{"formula": "Li3N", "sg": "Pm-3m", "xc": "hybrid DFT (HSE06)", "cell volume V [Å³]": 57.02, "number of formula units Z": 1}
{"formula": "zinc(II) selenide", "sg": "Fm3̄m", "xc": "DFT-LDA", "cell volume V [Å³]": 146.2, "number of formula units Z": 4}
{"formula": "As₂Ga₃InP₂", "sg": "Pm", "xc": "DFT (r2SCAN)", "cell volume V [Å³]": 182.5, "number of formula units Z": 1}
{"formula": "Ba4TeSeH4", "sg": "Cmmm", "xc": "SCAN+rVV10", "cell volume V [Å³]": 506.6, "number of atoms in the cell": 20, "volume per atom [Å³]": 25.33}
{"formula": "t-hafnium dioxide", "xc": "DFT (PBEsol)", "cell volume V (6 atoms) [Å³]": 64.95, "volume per atom [Å³]": 10.83}
{"formula": "Rb₂S₄SeTe", "sg": "P1", "xc": "DFT (PBEsol)", "cell volume V [Å³]": 243.1, "number of formula units Z": 1}
{"formula": "strontium orthogermanate", "sg": "I4/mmm", "xc": "vdW-DF-C09", "cell volume V (Z = 2) [Å³]": 183.9}
{"formula": "ordered MoS₁.₇₅Se₀.₂₅", "sg": "Cm", "xc": "GFN1-xTB (tight binding)", "remark": "doubtful: it relaxed to a cell whose proportions differ from the given one's by over 8%", "cell volume V (24 atoms) [Å³]": 436.9}
{"formula": "Co₂MoVP₄ (cobalt molybdenum vanadium phosphide)", "sg": "P6̄m2", "xc": "MACE-MPA-0 (machine-learned potential)", "cell volume V (Z = 1) [Å³]": 100.9}
{"formula": "Ca₃In₂O₁₂Si₃", "sg": "Ia3̄d", "xc": "r²SCANh", "cell volume V [Å³]": 1862, "number of atoms in the cell": 160, "volume per atom [Å³]": 11.64}
{"formula": "PbZrS3", "sg": "Pm-3m", "xc": "DFT-LDA", "cell volume V (5 atoms) [Å³]": 117.8, "volume per atom [Å³]": 23.56}
{"formula": "ScAg₅ intermetallic", "sg": "F4̄3m", "xc": "DFT (r2SCAN)", "cell volume V (24 atoms) [Å³]": 448.3, "volume per atom [Å³]": 18.68}
{"formula": "Nd2RuAl3", "sg": "R-3m", "xc": "DFT (PBE)", "cell volume V (hexagonal axes) [Å³]": 367.6, "number of atoms in the cell": 18, "volume per atom [Å³]": 20.42}
{"formula": "BrEu₂H₃", "sg": "P3̄m1", "xc": "DFT (r2SCAN)", "cell volume V (6 atoms) [Å³]": 101.0}
{"formula": "Al₃BGaSb₅", "sg": "R3m", "xc": "DFT (PBEsol)", "cell volume V (hexagonal axes, 30 atoms) [Å³]": 803.2}
{"formula": "Al₂Au₃CuGa₂Te₈", "sg": "P2/m", "xc": "DFT (r2SCAN)", "cell volume V [Å³]": 487.2, "number of formula units Z": 1}
{"formula": "Sc2InAlO6", "sg": "P-6m2", "xc": "SevenNet-l3i5+D3(BJ) (machine-learned potential)", "cell volume V [Å³]": 118.1, "number of formula units Z": 1, "volume per atom [Å³]": 11.81}
{"formula": "Ti₈C₅ (titanium carbide)", "sg": "R3̄m", "xc": "PET-MAD-S 1.6 (machine-learned potential)", "cell volume V (hexagonal axes) [Å³]": 484.5, "number of atoms in the cell": 39}
{"formula": "La4Cu4O4SSe3", "sg": "P4mm", "xc": "DFT (PBEsol)", "cell volume V (16 atoms) [Å³]": 274.4}
{"formula": "BeC2", "sg": "P42/mnm", "xc": "BEEF-vdW", "cell volume V [Å³]": 60.77, "number of formula units Z": 2}
{"formula": "V5MoRh2", "sg": "Amm2", "xc": "DFT (r2SCAN)", "cell volume V [Å³]": 217.4, "number of atoms in the cell": 16, "volume per atom [Å³]": 13.59}
{"formula": "AuCoSe₂ (gold cobalt selenide)", "sg": "P6₃/mmc", "xc": "BLYP+U", "cell volume V (Z = 2) [Å³]": 175.9}
{"formula": "TaWMo₂P₄ (tantalum tungsten molybdenum phosphide)", "sg": "Fmm2", "xc": "MS0", "cell volume V (32 atoms) [Å³]": 468.3}
{"formula": "YPd2Bi", "sg": "Fm-3m", "xc": "DFT (r2SCAN)", "cell volume V (Z = 4) [Å³]": 327.5}